DFT (r2SCAN) predicts that Ni2LaSrSb2 (No. 164) has a minimum optical phonon frequency ω_min at the Γ point (imaginary modes negative) of 68.13 cm⁻¹.

DFT (PBEsol) predicts that Na2RbCsS2 (No. 99) has a minimum optical phonon frequency ω_min at the Γ point (imaginary modes negative) of 58.56 cm⁻¹.

PET-OMat-S (machine-learned potential) predicts that AlPtCuMg (No. 216) has a minimum optical phonon frequency ω_min at the Γ point (imaginary modes negative) of 99.42 cm⁻¹.

hybrid DFT (HSE06) predicts that NbTaAl2 (Cmmm) has a minimum optical phonon frequency ω_min at the Γ point (imaginary modes negative) of 103.3 cm⁻¹.

MACE-MPA-0 (machine-learned potential) gives Pd2Cu2Co (No. 156) (pressurized to 16 GPa) a minimum optical phonon frequency ω_min at the Γ point (imaginary modes negative) of 102.0 cm⁻¹.

DFT (PBEsol) predicts that Ba2BiTaO6 (R-3) has a minimum optical phonon frequency ω_min at the Γ point (imaginary modes negative) of 16.62 cm⁻¹, an average ε∞ of 5.677, an isotropically averaged refractive index n(λ → ∞) of 2.383 and a birefringence Δn (ne − no) of -0.029.

DFT (LDA) predicts that InZnY2 (No. 225) has a minimum optical phonon frequency ω_min at the Γ point (imaginary modes negative) of 107.6 cm⁻¹.

DFT (PBEsol) gives NaK3S2 (P-4m2) a minimum optical phonon frequency ω_min at the Γ point (imaginary modes negative) of 72.05 cm⁻¹, an average ε∞ of 3.289, an isotropically averaged refractive index n(λ → ∞) of 1.814 and a birefringence Δn (ne − no) of -0.001.

MACE-MPA-0 (machine-learned potential) gives BaScZn2Ge2 (P-3m1) a minimum optical phonon frequency ω_min at the Γ point (imaginary modes negative) of 60.11 cm⁻¹.

PET-MAD-S 1.6 (machine-learned potential) predicts that CuPt2W (No. 123) has a minimum optical phonon frequency ω_min at the Γ point (imaginary modes negative) of 96.37 cm⁻¹.

DFT (r2SCAN) predicts that Sn4SiGe5 (No. 8) has a minimum optical phonon frequency ω_min at the Γ point (imaginary modes negative) of 52.63 cm⁻¹.

PET-OMat-S (machine-learned potential) gives Ca2KRbP2 (No. 99) a minimum optical phonon frequency ω_min at the Γ point (imaginary modes negative) of 48.27 cm⁻¹.